First-principles data

IrCd5 (P-62m) by DFT (r2SCAN) → cell volume V 113.8 Å³, number of formula units Z 1, volume per atom 18.97 Å³
Ir2Pd3 (C2/m) by DFT-PBEsol → cell volume V 143.1 Å³, number of formula units Z 2, volume per atom 14.31 Å³
Hf2Ge (I4/mcm) by PET-OMat-S (machine-learned potential) → cell volume V 233.2 Å³, number of formula units Z 4
BaGa2TiO6 (P21/c) by DFT (r2SCAN) → cell volume V (40 atoms) 548.0 Å³